{"compound": "VNi15Si4", "space_group": "P4/mmm", "method": "DFT-r2SCAN", "spectral extent of optical hyperbolicity [eV]": 0.00, "avg. Im ε_inter for λ from 800 to 2500 nm": 55}
{"compound": "BeMgCd2Te4", "space_group": "P-42m", "system": "-1.6% isotropic strain within the (001) plane", "method": "DD-r2SCANH", "theoretical E_g [eV]": 2.74}